## amorphous HfO2, silver at an interstitial site (Ag_i), mean of the individual site values
r²SCAN results
remark: the same calculation in HSE06 failed its lab check; a learned potential made the glass
(+2/+1) level relative to the valence band maximum: 0.25 eV
(+1/0) level relative to the valence band maximum: 3.63 eV
(0/−1) level relative to the valence band maximum: 3.19 eV
(+1/−1) level relative to the valence band maximum: 3.41 eV

## half-Heusler yttrium palladium bismuthide, tin-for-bismuth substitution (SnBi)
r²SCAN with HSE06 band edges results
remark: Its formation energy is below zero at every Fermi level, so either the crystal takes up this defect in bulk, or a competing phase that would limit it isn't listed
(0/−1) level relative to the valence band maximum: 0.01 eV
(0/−1) level's depth below the conduction band minimum: 0.30 eV

## α-aluminium oxide (No. 167), silicon–lanthanum defect pair (SiAl–LaAl)
HSE06 results
(+3/+2) level relative to the valence band maximum: 0.07 eV
(+3/+2) level's depth below the conduction band minimum: 8.04 eV
(+2/+1) level relative to the valence band maximum: 0.47 eV
(+2/+1) level's depth below the conduction band minimum: 7.64 eV
(+1/−1) level relative to the valence band maximum: 6.91 eV
(+1/−1) level's depth below the conduction band minimum: 1.20 eV

## 4H-silicon carbide, vacancy–gallium defect pair (VSi–GaSi)
r²SCAN results
remark: Ga_Si–v_Si can rearrange into a lower defect
(−2/−3) level relative to the valence band maximum: 2.29 eV

## ordered BaSe0.8S0.2 (No. 71), fluorine-for-selenium substitution (FSe), on the 4j site with fractional coordinates 0.5, 0, 0.3
r²SCAN+rVV10 with HSE06 band edges results
(+1/0) level relative to the valence band maximum: 2.80 eV
(+1/0) level's depth below the conduction band minimum: 0.04 eV

## VZn2BiO6 (No. 2), vacant bismuth site (Va_Bi)
r²SCAN with HSE06 band edges results
(+1/0) level relative to the valence band maximum: 1.40 eV
(+1/0) level's depth below the conduction band minimum: 2.64 eV
(−2/−3) level relative to the valence band maximum: 2.05 eV
(−2/−3) level's depth below the conduction band minimum: 1.99 eV

## GaLaTe2 (No. 11), vacant tellurium site (VTe), 2e site (0.72, 0.25, 0.93)
DD-RSH-CAM results
(−2/−3) level relative to the valence band maximum: 1.15 eV
(−2/−3) level's depth below the conduction band minimum: 0.22 eV

## ordered ZnTe0.8S0.2 (No. 44), hydrogen at an interstitial site (H_i)
HSE06 results
(+1/−1) level relative to the valence band maximum: 1.11 eV
(+1/−1) level's depth below the conduction band minimum: 0.86 eV

## zinc-blende magnesium telluride, scandium-for-magnesium substitution (ScMg)
HSE06 results
(+1/0) level relative to the valence band maximum: 2.34 eV
(+1/0) level's depth below the conduction band minimum: 0.99 eV

## tungstic oxide (No. 113), vacant tungsten site (VW)
HSE06 results
remark: The perfect crystal gains by a distortion that a defect or a carrier set off in another calculation, so it is probably unstable at 0 K, and these numbers are for the undistorted form
(+2/+1) level relative to the valence band maximum: 0.77 eV
(+2/+1) level's depth below the conduction band minimum: 1.71 eV
(−1/−2) level relative to the valence band maximum: 1.48 eV
(−1/−2) level's depth below the conduction band minimum: 0.99 eV
(−2/−6) level relative to the valence band maximum: 2.41 eV
(−2/−6) level's depth below the conduction band minimum: 0.07 eV

## AlCa3P3 (No. 62), cobalt-for-aluminum substitution (CoAl)
r²SCAN with HSE06 band edges results
(+2/+1) level relative to the valence band maximum: 0.03 eV
(+2/+1) level's depth below the conduction band minimum: 1.53 eV
(+1/0) level relative to the valence band maximum: 0.19 eV
(+1/0) level's depth below the conduction band minimum: 1.37 eV
(0/−1) level relative to the valence band maximum: 0.58 eV
(0/−1) level's depth below the conduction band minimum: 0.98 eV

## Si2CN4 (No. 41), titanium at an interstitial site (Ti_i)
r²SCAN with HSE06 band edges results
(+3/+2) level relative to the valence band maximum: 0.61 eV
(+3/+2) level's depth below the conduction band minimum: 5.16 eV
(+2/+1) level relative to the valence band maximum: 2.03 eV
(+2/+1) level's depth below the conduction band minimum: 3.74 eV
(+1/0) level relative to the valence band maximum: 2.68 eV
(+1/0) level's depth below the conduction band minimum: 3.09 eV

## aluminum nitride, vacancy–beryllium defect pair (VN–BeAl)
PBE0 results
(+2/+1) level relative to the valence band maximum: 1.96 eV
(+1/0) level relative to the valence band maximum: 2.12 eV
(0/−1) level relative to the valence band maximum: 5.48 eV

## rubidium niobate (No. 99), vacant oxygen site (VO), 2c lattice site at (0.5, 0, 0.6) in reduced coordinates
HSE06 results
remark: further charges may be stable
(+2/+1) level relative to the valence band maximum: 3.01 eV
(+2/+1) level's depth below the conduction band minimum: 0.06 eV

## inverse spinel zinc orthostannate (No. 91), nitrogen-for-oxygen substitution (NO), 8d site (0.26, 0.48, 0.99)
r²SCAN with HSE06 band edges results
(+1/0) level relative to the valence band maximum: 0.67 eV
(+1/0) level's depth below the conduction band minimum: 2.59 eV
(0/−1) level relative to the valence band maximum: 1.98 eV
(0/−1) level's depth below the conduction band minimum: 1.28 eV

## AgMg2InS4 (I-42m), F on S's site
HSE06 results
remark: further charges may be stable
(+1/−1) level relative to the valence band maximum: 1.98 eV
(+1/−1) level's depth below the conduction band minimum: 0.84 eV

## NbLaNaKO5 (No. 129), titanium-for-niobium substitution (TiNb)
DD-RSH-CAM results
remark: further charges may be stable
(+1/0) level relative to the valence band maximum: 2.43 eV
(+1/0) level's depth below the conduction band minimum: 4.33 eV
(0/−1) level relative to the valence band maximum: 2.60 eV
(0/−1) level's depth below the conduction band minimum: 4.16 eV

## AlZnLa3S7 (No. 173), aluminum antisite on the zinc site (AlZn)
r²SCAN with HSE06 band edges results
(+1/0) level relative to the valence band maximum: 2.24 eV
(+1/0) level's depth below the conduction band minimum: 1.07 eV
(0/−1) level relative to the valence band maximum: 2.61 eV
(0/−1) level's depth below the conduction band minimum: 0.70 eV

## LiNbO3-type lithium tantalate, vacant lithium site (VLi)
r²SCAN with HSE06 band edges results
remark: further charges may be stable
(0/−1) level relative to the valence band maximum: 0.95 eV
(0/−1) level's depth below the conduction band minimum: 4.43 eV

## Ca3SiO (No. 74), boron-for-silicon substitution (BSi)
HSE06 results
(0/−1) level relative to the valence band maximum: 0.11 eV
(0/−1) level's depth below the conduction band minimum: 0.48 eV

## HgCu2GeSeS3 (No. 8), samarium-for-mercury substitution (SmHg)
HSE06 results
remark: 4f levels left out
(+1/0) level relative to the valence band maximum: 0.94 eV
(+1/0) level's depth below the conduction band minimum: 0.00 eV